DFT results

| Crystal | Symmetry | System | Method | Result | lab value |
|---|---|---|---|---|---|
| Pr2Rh3Si | R-3m | - | DFT-r2SCAN | occupation n_5d per Pr atom 2.2; EF-referenced center of mass of the occupied Pr 5d partial DOS -2.81 eV; occupation n_4d per Rh atom 8.4; EF-referenced center of mass of the occupied Rh 4d partial DOS -2.61 eV; occupation n_3p per Si atom 2.8; EF-referenced center of mass of the occupied Si 3p partial DOS -3.56 eV | - |
| SrLaBi | P4/nmm | - | r2SCAN+rVV10 | principal component of the electric field gradient at the strontium site -1.26 ×10²¹ V/m²; asymmetry parameter η of the Sr EFG tensor 0.00; magnitude of the Sr quadrupole coupling constant 9.29 MHz; position of the highest-frequency peak in the strontium NQR spectrum 1.55 MHz; principal component of the electric field gradient at the lanthanum site -14.0 ×10²¹ V/m²; asymmetry parameter η of the La EFG tensor 0.00 | - |
| LaScPd₆ | P4/mmm | - | DFT-r2SCAN | ħω_p (intraband, unscreened) 3.92 eV; lowest plasmon excitation energy 9.70 eV; solar absorptivity of the opaque material 50 %; visible light transmittance of a 10 nm film 16 %; width of the hyperbolic frequency range 0.00 eV; interband ε2 averaged over 800–2500 nm 8.4 | - |
| brannerite-type zinc metavanadate | - | - | DFT-r2SCAN | distance to the convex hull 5 meV atom⁻¹; cohesive energy per atom 5.43 eV atom⁻¹; mass per unit volume 4.36 g cm⁻³ | ZnV2O6 (C2): density = 4350 kg/m³, or 4.35 g/cm³ |
| BaBe₂ZnB₂O₆F₂ | P3̄ | pressure: 4 GPa | PBE0 | calculated minimum direct band gap 8.463 eV | - |
| BaAu₂As₂ | C2/m | - | DFT-r2SCAN | calculated band gap in the presence of spin-orbit coupling 0.00 eV | - |
| K₂MgPbTe₄ | I4̄2m | - | DFT-HSE06 | calculated bandgap energy 0.84 eV | - |
| Ru₂IrSi₃(101) slab | P4/mmm | film 5.6 angstroms in thickness | PBEsol+DMFT | maximum dynamically screened moment of a d shell in the paramagnetic state 0.126 μ_B; maximum short-time (τ = 0) d-shell moment 1.425 μ_B; quasiparticle mass enhancement 1/Z 1.095 | - |